We ran GGA-PBEsol on Ba2Pd3As3 (Immm, #71) and found that its volume of the unit cell (32 atoms) is 703.5 Å³.
We ran PET-MAD-S 1.6 (machine-learned potential) on La2InAl (P4/mmm, #123) (remark: doubtful: it relaxed to a cell whose proportions differ from the given one's by over 8%) and found that its unit-cell volume is 115.7 Å³, its number of formula units Z is 1 and its volume per atom is 28.93 Å³.
We ran r2SCAN meta-GGA on In2S3 (Cm, #8) and found that its unit cell volume (Z = 4) is 582.7 Å³ and its volume per atom is 29.13 Å³.
We ran HSE06+D3 on BFCl2 (Cmcm, #63) and found that its unit cell volume is 392.5 Å³ and its number of formula units Z is 4.
When GeZr3O8 (P-4m2, #115) is calculated with MACE-MPA-0 (machine-learned potential), the volume of the unit cell is 137.9 Å³, the number of formula units Z is 1 and the volume per atom is 11.49 Å³.
When AcSCl (F-43m) is calculated with GGA-PBEsol, the cell volume (Z = 4) is 336.8 Å³ and the volume per atom is 28.07 Å³.
We ran r2SCAN meta-GGA on Sc2SiO5 (I4_1/amd, #141) and found that its cell volume V is 396.7 Å³ and its number of formula units Z is 4.
We ran r2SCAN meta-GGA on PbCN2 (Pnma) and found that its cell volume V (Z = 4) is 257.8 Å³.
When In2Te5 (I4/m, #87) is calculated with HSE12s, the unit-cell volume is 503.0 Å³ and the number of formula units Z is 2.
We ran r2SCAN meta-GGA on In8Sb (I4/mmm, #139) and found that its unit cell volume is 484.4 Å³ and its number of atoms in the cell is 18.
When In4GaAlP6 (Cm, #8) is calculated with GGA-PBEsol, the unit cell volume (Z = 2) is 564.5 Å³.
We ran GGA-PBEsol on Ga4InAsP4 (C2, #5) and found that its cell volume V is 431.6 Å³ and its number of atoms in the cell is 20.
We ran r2SCAN meta-GGA on LiScGeO4 (Pnma) and found that its conventional cell volume (28 atoms) is 316.7 Å³.
We ran r2SCAN meta-GGA on CrN (P6_3/mmc, #194) and found that its unit-cell volume (Z = 2) is 35.36 Å³.
We ran r2SCAN meta-GGA on SrSn2Se4 (Fdd2, #43) (remark: it relaxed far from the starting structure) and found that its unit cell volume (224 atoms) is 6996 Å³.
When Ti3TaC (Pm-3m) is calculated with r2SCAN meta-GGA, the unit cell volume is 74.92 Å³, the number of atoms in the cell is 5 and the volume per atom is 14.98 Å³.
When NbCu3Al (Cmcm, #63) is calculated with MACE-MPA-0 (machine-learned potential), the volume of the unit cell is 277.6 Å³ and the number of formula units Z is 4.
When Ba2ZnTeO6 (Fm-3m) is calculated with HSE06 hybrid DFT, the volume of the unit cell is 539.6 Å³ and the number of atoms in the cell is 40.
When NaCu2PSe4 (I-42m, #121) is calculated with HSE06 hybrid DFT, the unit cell volume (16 atoms) is 363.9 Å³.
When SbGaCl6 (R-3, #148) is calculated with r2SCAN meta-GGA, the unit cell volume (hexagonal axes, 24 atoms) is 585.4 Å³.
When Pb2Cd2SSe3 (Cm, #8) is calculated with GGA-PBEsol, the unit cell volume (16 atoms) is 390.9 Å³ and the volume per atom is 24.43 Å³.
When ScPuO5 (C2/c, #15) is calculated with r2SCAN meta-GGA, the volume of the unit cell is 389.8 Å³ and the number of atoms in the cell is 28.
When W2OsC (R-3m, #166) is calculated with r2SCAN meta-GGA, the conventional cell volume (hexagonal axes, Z = 3) is 155.8 Å³.
When Mo3Ir (Pm-3n, #223) is calculated with GGA-PBEsol, the unit cell volume (8 atoms) is 120.6 Å³.
When TlSrMnBr5 (C2/c) is calculated with r2SCAN+U+rVV10, the cell volume (Z = 4) is 1150 Å³.
We ran r2SCAN+rVV10 on Na4LiTe3 (I4/mcm, #140) and found that its unit cell volume is 838.4 Å³, its number of atoms in the cell is 32 and its volume per atom is 26.20 Å³.
When Zr2SiGeO8 (I-4m2, #119) is calculated with DFT-LDA, the volume of the unit cell is 266.9 Å³ and the number of formula units Z is 2.
We ran r2SCAN meta-GGA on HfWO4 (P-1, #2) and found that its volume of the conventional unit cell (Z = 2) is 138.6 Å³ and its volume per atom is 11.55 Å³.
We ran PET-MAD-S 1.6 (machine-learned potential) on ZrSe2 (I-42d, #122) and found that its cell volume (Z = 4) is 404.1 Å³ and its volume per atom is 33.68 Å³.
When Bi3SbSeTe5 (Cm) is calculated with PET-OMAD-S (machine-learned potential), the unit cell volume (20 atoms) is 643.5 Å³.
When Hf2PtSe3Te3 (Cm, #8) is calculated with HSE06+D3, the unit-cell volume is 478.3 Å³ and the number of formula units Z is 2.
We ran r2SCAN meta-GGA on CrCoP (Pnma) and found that its unit cell volume is 137.8 Å³, its number of formula units Z is 4 and its volume per atom is 11.48 Å³.